First-principles data

r2SCAN gives CuPd5Ir2Mn4 in P4/mmm, #123 a unit cell volume (12 atoms) of 170.3 Å³.

PBEsol predicts that In3As2Sb in Imm2, #44 has a volume of the unit cell (12 atoms) of 361.5 Å³.

r2SCAN predicts that Mg14ZnSb in P-6m2 has a unit cell volume of 348.7 Å³, a number of atoms in the cell of 16 and a volume per atom of 21.79 Å³.

PET-MAD-S 1.6+D3(BJ) (machine-learned potential) predicts that CCl3F3Ge in C2/m, #12 has a unit-cell volume of 685.9 Å³ and a number of atoms in the cell of 32.

r2SCANh gives barium metaniobate (BaNb2O6) in Pmma, #51 a cell volume (Z = 2) of 252.0 Å³ and a volume per atom of 14.00 Å³.

r2SCAN+rVV10 gives Al3SbP2 in Cc a cell volume (24 atoms) of 550.6 Å³.

PBE predicts that rubidium hexafluorozirconate (Rb2ZrF6) in P-3m1, #164 has a cell volume V of 168.0 Å³, a number of atoms in the cell of 9 and a volume per atom of 18.67 Å³.

r2SCAN+rVV10 predicts that Sn2Al3CdCsGe6Te4 in R-3m, #166 has a unit cell volume (hexagonal axes) of 3265 Å³ and a number of formula units Z of 6.

PBE+U gives Ba4V3O10 in Fmm2 a conventional cell volume of 958.1 Å³ and a number of atoms in the cell of 68.

r2SCAN gives RhNiTi4 in P4/mmm, #123 a unit cell volume (Z = 1) of 89.25 Å³.

r2SCAN predicts that Sn3TiO8 in P3m1, #156 has a volume of the conventional unit cell of 332.1 Å³, a number of formula units Z of 1 and a volume per atom of 27.67 Å³.

r2SCAN predicts that Fe2NbZr in Amm2, #38 has a conventional cell volume (Z = 2) of 119.6 Å³ and a volume per atom of 14.95 Å³.